r2SCAN+rVV10 gives SrCaSb (I4/mmm) a G of 28.3 GPa, a Young's modulus E of 67.4 GPa, a Poisson's ratio of 0.19, a density of 4.05 g/cm^3, an incompressibility K of 36.3 GPa and a universal anisotropy of 0.17.
r2SCAN predicts that HfNb5 (Cmmm) has a G of 28.0 GPa, a Young's modulus E of 79.2 GPa, a Poisson's ratio of 0.42, a density of 9.55 g/cm^3, an incompressibility K of 157 GPa and a universal anisotropy of 2.3.
r2SCAN predicts that PtPdHf4 (#123) has a G of 62.3 GPa, a Young's modulus E of 164 GPa, a Poisson's ratio of 0.32, a density of 14.6 g/cm^3, an incompressibility K of 150 GPa and a universal anisotropy of 0.73.
r2SCAN+rVV10 predicts that SnIn2Br6 (#146) has a G of 4 GPa and a Young's modulus E of 11 GPa.
r2SCAN+rVV10 predicts that La4BiSbAs2 (P2/m) has a G of 37.1 GPa, a Young's modulus E of 93.0 GPa, a Poisson's ratio of 0.25, a density of 6.65 g/cm^3, an incompressibility K of 62.7 GPa and a universal anisotropy of 1.1.
r2SCAN+rVV10 gives IrLa6Se5 (#12) a G of 30.4 GPa, a Young's modulus E of 79.1 GPa, a Poisson's ratio of 0.30, a density of 6.95 g/cm^3 and an incompressibility K of 65.9 GPa.
r2SCAN gives ZnBe3O4 (I-42m) a G of 115 GPa, a Young's modulus E of 289 GPa, a Poisson's ratio of 0.26, a density of 4.10 g/cm^3, an incompressibility K of 202 GPa and a universal anisotropy of 0.76.
r2SCAN+rVV10 predicts that AlSiCN (#25) has a G of 158 GPa and a Young's modulus E of 380 GPa.
r2SCAN gives Ba5Ru2O9Cl2 (P63/mmc) a G of 23.6 GPa, a Young's modulus E of 62.2 GPa, a Poisson's ratio of 0.32, a density of 4.96 g/cm^3, an incompressibility K of 56.4 GPa and a universal anisotropy of 1.4.
r2SCAN gives ScVP (Pnma) a G of 103 GPa, a Young's modulus E of 246 GPa, a Poisson's ratio of 0.20, a density of 4.62 g/cm^3, an incompressibility K of 137 GPa and a universal anisotropy of 0.30.
r2SCAN gives Ge2Nb9S6 (P-62m) a G of 51 GPa and a Young's modulus E of 135 GPa.
r2SCAN+rVV10 gives ZnBeTe2 (I-42d) a G of 33 GPa and a Young's modulus E of 83 GPa.
r2SCAN+rVV10 gives C14H9BrOS (#4) a G of 6.6 GPa, a Young's modulus E of 16.9 GPa, a Poisson's ratio of 0.28, a density of 1.87 g/cm^3, an incompressibility K of 12.9 GPa and a universal anisotropy of 1.7.
r2SCAN gives Pt6Ca2Si3 (#189) a G of 47.2 GPa, a Young's modulus E of 128 GPa, a Poisson's ratio of 0.36, a density of 11.5 g/cm^3, an incompressibility K of 147 GPa and a universal anisotropy of 0.05.
r2SCAN+U gives CoAgTeO6 (#9) a G of 52.2 GPa, a Young's modulus E of 136 GPa, a Poisson's ratio of 0.30, a density of 6.21 g/cm^3, an incompressibility K of 103 GPa and a universal anisotropy of 1.3.
r2SCAN predicts that ZnOHF (#62) has a G of 33.4 GPa, a Young's modulus E of 87.9 GPa, a Poisson's ratio of 0.32, a density of 4.51 g/cm^3, an incompressibility K of 76.0 GPa and a universal anisotropy of 0.55.
r2SCAN+rVV10 gives C15H12S4 (#18) a G of 4.8 GPa, a Young's modulus E of 12.8 GPa, a Poisson's ratio of 0.32, a density of 1.57 g/cm^3, an incompressibility K of 11.7 GPa and a universal anisotropy of 1.3.
r2SCAN predicts that TaGeSi (#153) has a G of 137 GPa and a Young's modulus E of 327 GPa.
r2SCAN predicts that Ir3Rh3Mo2 (#38) has a G of 173 GPa, a Young's modulus E of 442 GPa, a Poisson's ratio of 0.28, a density of 15.8 g/cm^3, an incompressibility K of 331 GPa and a universal anisotropy of 0.08.
r2SCAN gives RuTa2 (#139) a G of 84 GPa.
r2SCAN predicts that Zr4Cr4Si7 (I4/mmm) has a G of 105 GPa, a Young's modulus E of 250 GPa, a Poisson's ratio of 0.19, a density of 5.57 g/cm^3, an incompressibility K of 135 GPa and a universal anisotropy of 0.01.
r2SCAN gives Ag5Zn6Ga (Immm) a G of 22.4 GPa, a Young's modulus E of 62.5 GPa, a Poisson's ratio of 0.40, a density of 8.93 g/cm^3, an incompressibility K of 99.3 GPa and a universal anisotropy of 13.
r2SCAN predicts that Zr3Fe8Zn (R3m) has a G of 67.3 GPa, a Young's modulus E of 172 GPa, a Poisson's ratio of 0.28, a density of 7.60 g/cm^3, an incompressibility K of 129 GPa and a universal anisotropy of 0.43.
r2SCAN gives Cu2NiAsS4 (I-42m) a G of 28.6 GPa, a Young's modulus E of 76.4 GPa, a Poisson's ratio of 0.34, a density of 4.49 g/cm^3, an incompressibility K of 77.7 GPa and a universal anisotropy of 0.27.